DFT results

- orthorhombic uranyl dichloride (space group Pnma), substitutional vanadium on the uranium site: r2SCAN with HSE06 band edges N_unpaired (q = +1) 0.00, N_unpaired (q = 0) 1, N_unpaired (q = -1) 0.00
- NASICON-type RbSn2P3O12, substitutional barium on the rubidium site, Wyckoff site 3a, x = 0, y = 0, z = 0: r2SCAN with HSE06 band edges N_unpaired (q = +1) 0.00, N_unpaired (q = 0) 1, N_unpaired (q = -1) 0.00
- zircon-type ScVO4 (space group I41/amd), Cl on O's site: r2SCAN with HSE06 band edges (remark: further charges may be stable) N_unpaired (q = +1) 0.00, N_unpaired (q = 0) 1
- Cs2UO2(P2O7) (space group Pmmn), N on O's site, site 2b at 0.25 0.75 0.09: r2SCAN with HSE06 band edges N_unpaired (q = 0) 1, N_unpaired (q = -1) 0.00
- monoclinic Ba3NF3 (space group P2_1/m), nitrogen antisite on the fluorine site, 2e Wyckoff site, (x, y, z) = (0.01, 0.25, 0.11): r2SCAN with HSE06 band edges (remark: further charges may be stable) N_unpaired (q = -1) 1, N_unpaired (q = -2) 0.00
- monoclinic TiMg3BaN4 (space group Cm), substitutional potassium on the barium site: r2SCAN with HSE06 band edges (remark: further charges may be stable) N_unpaired (q = 0) 1, N_unpaired (q = -1) 0.00
- sillenite-type TiBi12O20, titanium antisite on the bismuth site: r2SCAN with HSE06 band edges (remark: further charges may be stable) N_unpaired (q = +1) 0.00, N_unpaired (q = 0) 1
- monoclinic aluminum orthotantalate (space group C2/m), substitutional magnesium on the aluminum site: r2SCAN with HSE06 band edges N_unpaired (q = +1) 0.00, N_unpaired (q = 0) 1, N_unpaired (q = -1) 0.00
- La2SiO5 (space group C2/c), Al on Si's site: r2SCAN with HSE06 band edges N_unpaired (q = +1) 0.00, N_unpaired (q = 0) 1, N_unpaired (q = -1) 0.00
- tetragonal ordered AgGa0.5Al0.5S2 (space group I-4), substitutional nitrogen on the sulfur site: r2SCAN with HSE06 band edges N_unpaired (q = 0) 1, N_unpaired (q = -1) 0.00
- SrAu2O4 (space group I41/a), Sr vacancy: r2SCAN with HSE06 band edges (remark: further charges may be stable) N_unpaired (q = -1) 1, N_unpaired (q = -2) 0.00
- HfTiO4 (space group P-1), interstitial Ti: r2SCAN with HSE06 band edges (remark: further charges may be stable) N_unpaired (q = +4) 0.00, N_unpaired (q = +3) 1, N_unpaired (q = +2) 2, N_unpaired (q = +1) 1, N_unpaired (q = 0) 0.00